Simulation summary

Q: What does DFT-PBEsol give for CSi7 [P-4m2]?
A: The lowest optical phonon frequency at Γ (imaginary shown as negative) is 103.7 cm-1, the directionally averaged linear coefficient of thermal expansion (CTE) at 300 K is 2.534 ppm/K, the Grüneisen γ(300 K) is 0.441, the isobaric heat capacity C_p at T = 300 K is 154.88 J/(mol K) and the entropy at 298.15 K is 145.04 J/(mol K).